## Sn(100)/B-terminated AlB2(10−14) interface
r2SCAN+rVV10 results
ideal work of separation: 1.35 J/m^2
work of adhesion (lesser of the work of separation and twice the metal surface energy): 1.19 J/m^2
equilibrium contact angle: 0 deg
interfacial distance: 1.85 angstrom

## tetragonal Ba4BiAsO (space group I4mm, tetragonal), free holes
HSE06+SOC results
max. power factor/τ (T = 300 K): 3.1 ×10¹⁰ W/(m K² s)
max. power factor/τ (T = 600 K): 7.7 ×10¹⁰ W/(m K² s)
max. power factor/τ (T = 900 K): 12 ×10¹⁰ W/(m K² s)

## C2/m SrBi2O4(100) on Fm-3m MgS(100)
r2SCAN+rVV10 results
ideal work of separation: 0.33 J/m^2
minimum distance across the interface d_min: 2.11 angstrom
interface dipole Δ: -1.21 eV

## tetragonal CdZnSe2 (space group P-4m2, tetragonal), (112) surface, outermost layer Se, subsurface CdZn, from the bulk band edges
HSE06 results
surface electron affinity χ: 4.3 eV

## orthorhombic Cs2LiVS4 (space group Fddd, orthorhombic)
r2SCAN+SOC results
σaa/τ at zero doping and T = 900 K: 0.00013 ×10¹⁸ per Ω m s
conductivity-to-relaxation-time ratio (undoped, b direction, 900 K): 5.7e-05 ×10¹⁸ per Ω m s

## Hf2ON2 (space group P1), O vacancy, site 1a at 0.52 0.99 0.7
HSE06 results
remark: further charges may be stable
ε(2+/+) − Ev: 1.80 eV
Ec − ε(2+/+): 1.36 eV
ε(+/0) − Ev: 2.20 eV
donor ionization energy (+/0): 0.97 eV

## rhombohedral NaYbS2 (space group R-3m, rhombohedral)
r2SCAN results
magnitude of ms(Yb) with SOC: 0.69 μB

## triclinic Pd2RhSe4 (space group P-1, triclinic)
r2SCAN results
cell volume per atom: 19 A^3/atom

## KCa2Cd2Sb3 (space group Pnma)
r2SCAN+rVV10 shifted to the HSE06 gap results
refractive index n (λ → ∞): 3.34
high-frequency relative permittivity: 11.2
589 nm refractive index: 4.06
static electronic birefringence: 0.082
589 nm birefringence: 0.194
direct-transition absorption onset at α = 1 × 10⁴ cm⁻¹: 1.08 eV

## orthorhombic Pb2AlNbO6 (space group Pmm2, orthorhombic)
PBEsol results
harmonic mean of the directional hole effective masses: 0.458 m_0
polycrystalline shear modulus in the Voigt-Reuss-Hill approximation: 90.01 GPa
VRH-averaged elastic modulus E: 227.6 GPa
VRH Poisson's ratio: 0.264
longitudinal sound velocity vl (polycrystalline): 5.714 km/s

## matlockite-type BaFCl (space group P4/nmm)
LDA results
average high-frequency dielectric constant: 3.028
direction-averaged n(0): 1.740
birefringence (ne − no): -0.013
experiment: refractive index 1.64 (tetragonal, single value)

## USnF6 (space group P2/c)
r2SCAN+rVV10 results
U atomic magnetic moment μ(U): 1.67 μB

## hexagonal HfMnSi (space group P-62m, hexagonal)
r2SCAN results
interband ε2 averaged over 800–2500 nm: 33

## orthorhombic Ru3RhGa4 (space group Pmmm, orthorhombic)
r2SCAN results
reflectance dip wavelength: 660 nm
minimum reflectance of the dip: 32 %

## cubic HfTiRuRh (space group F-43m, cubic)
r2SCAN results
unscreened intraband plasma energy: 4.65 eV
lowest plasmon frequency: 12.55 eV
total solar absorptance of an opaque surface: 44 %
light transmittance τv of a 10 nm layer: 29 %
interband ε2 averaged over 800–2500 nm: 29

## monoclinic La8RhPt2 (space group C2/m, monoclinic)
r2SCAN results
ΔHf: -0.6 eV atom⁻¹

## trigonal Mg4S2SeTe (space group P3m1, trigonal), ε_biax = +1% in the (0001) plane
PBEsol results
lowest zone-center optical phonon frequency (negative if imaginary): 36.19 cm-1
average high-frequency dielectric constant: 4.779
direction-averaged n(0): 2.186

## AgAuTeSe3 (space group P21/m)
r2SCAN+rVV10 results
reflectance (λ = 450 nm): 47 %
reflectance (λ = 550 nm): 44 %
reflectance (λ = 633 nm): 45 %
reflectance (λ = 650 nm): 45 %

## NaMoTeO6 (space group P-31c)
r2SCAN results
ΔHf: -1.6 eV atom⁻¹

## tetragonal MnCoGa2 (space group I4/mmm, tetragonal)
r2SCAN results
small-sphere absorption in water over the 400–700 nm range: 12 μm²/μm³
small-sphere absorption in water over the 700–1350 nm range: 3.2 μm²/μm³

## K2BaMo2O8 (space group R-3m), +2% uniaxial strain along [1-100], other dimensions held
HSE06+BSE results
lowest direct exciton binding energy: 2.662 eV
lowest bright exciton energy: 3.684 eV
n at 589 nm including e–h interaction: 1.833

## tetragonal Rh4PdZn5 (space group P4/mmm, tetragonal)
r2SCAN results
remark: metallic, and in good metals electrons carry most of the heat
K/μ: 2.34
longitudinal speed of sound: 5.31 km/s
transverse elastic wave velocity vt: 2.77 km/s
average sound speed v_avg: 3.10 km/s
Debye temperature θD: 389 K
minimum lattice thermal conductivity: 1.1 W/m-K

## KHC4O4Cl2 (space group P1)
r2SCAN results
single-crystal elastic constant C11: 24.5 GPa
single-crystal elastic constant C12: 17.0 GPa
single-crystal elastic constant C13: 18.6 GPa
single-crystal elastic constant C22: 44.8 GPa
single-crystal elastic constant C23: 14.4 GPa
single-crystal elastic constant C33: 29.4 GPa

## Na4SnS4 (space group P-421c), (101) surface
r2SCAN results
surface energy γ: 0.3 J/m^2